[DFT-PBEsol] Ir5Pt (Cmmm), +1% biaxial strain in the (001) plane (remark: without LO-TO splitting): maximum zone-center phonon frequency (no LO-TO splitting) = 197 1/cm
[hybrid DFT (HSE06)] NbOsSb (F-43m, No. 216) (remark: without LO-TO splitting): maximum zone-center phonon frequency (no LO-TO splitting) = 205 1/cm
[r²SCAN+U] alpha-MnSO4 (remark: without LO-TO splitting): maximum zone-center phonon frequency (no LO-TO splitting) = 1239 1/cm
[PET-OMAD-S (machine-learned potential)] Ge6Se5Te (C2/m, No. 12) (remark: without LO-TO splitting): maximum zone-center phonon frequency (no LO-TO splitting) = 172 1/cm
[DFT-PBEsol] Na2YBiTe3Se (Pm, No. 6), +2% biaxial strain in the (010) plane, other dimensions held (remark: without LO-TO splitting): maximum zone-center phonon frequency (no LO-TO splitting) = 176 1/cm
[DFT (r2SCAN)] CoCuSn4 (P4/mmm, No. 123) (remark: without LO-TO splitting): maximum zone-center phonon frequency (no LO-TO splitting) = 186 1/cm
[DFT (r2SCAN)] Cs2CaCd2Te4 (C2/m, No. 12) (remark: without LO-TO splitting): maximum zone-center phonon frequency (no LO-TO splitting) = 188 1/cm
[EAM (force field)] Co3PtNi2 (C2/m, No. 12) (remark: without LO-TO splitting): maximum zone-center phonon frequency (no LO-TO splitting) = 300 1/cm
[DFT (r2SCAN)] Ba2Ag2SeTeBr2 (P4mm, No. 99) (remark: without LO-TO splitting): maximum zone-center phonon frequency (no LO-TO splitting) = 153 1/cm
[DFT (r2SCAN)] Ba3Ti2O7 (Fmm2, No. 42), at 5 GPa (remark: without LO-TO splitting): maximum zone-center phonon frequency (no LO-TO splitting) = 638 1/cm
[MACE-MPA-0 (machine-learned potential)] Ti2SiMoC4 (P3m1, No. 156) (remark: without LO-TO splitting): maximum zone-center phonon frequency (no LO-TO splitting) = 659 1/cm
[DFT-PBEsol] LaPdGaSi (Cmcm, No. 63) (remark: without LO-TO splitting): maximum zone-center phonon frequency (no LO-TO splitting) = 321 1/cm
[DFT-PBEsol] Lu3AlC2F4 (Cm, No. 8) (remark: without LO-TO splitting): maximum zone-center phonon frequency (no LO-TO splitting) = 668 1/cm
[DFT-PBEsol] BaAl (Pm-3m) (remark: without LO-TO splitting): maximum zone-center phonon frequency (no LO-TO splitting) = 170 1/cm
[r²SCAN+U] Bi2MgMnO6 (R3) (remark: without LO-TO splitting): maximum zone-center phonon frequency (no LO-TO splitting) = 682 1/cm
[DFT (r2SCAN)] TlPO3 (P2_1/c, No. 14) (remark: without LO-TO splitting): maximum zone-center phonon frequency (no LO-TO splitting) = 1245 1/cm